Task: estimate the rSCAN result for CoNiCu2 (P3m1) (remark: another spin order may be lower).
Answer: total spin moment 2.50 μB/formula unit

Task: estimate the r²SCAN result for Cs2CuMnCl6 (I4/mmm).
Answer: total spin moment 4.0 μB/formula unit

Task: estimate the r²SCAN result for Hf5ZrN5 (C2/m).
Answer: total spin moment 0.00 μB/formula unit

Q: What does r2SCAN+U give for ZnNiMnO4 (Imma)?
A: The total spin moment is 1.00 μB/formula unit.

Task: estimate the r²SCAN result for Zn3(BO3)As (R3c).
Answer: total spin moment 0.00 μB/formula unit

Task: estimate the r²SCAN result for TaSn (P213).
Answer: total spin moment 0.00 μB/formula unit

Q: What does PBEsol give for MnFe$_{2}$Al$_{3}$ (P4/mmm)?
A: The total spin moment is 3.18 μB/formula unit.

Q: What does HSE06 give for Ag$_{2}$Ni$_{2}$TeO$_{6}$ (C2/m) (remark: other calculations of this phase find no net moment)?
A: The total spin moment is 4.00 μB/formula unit.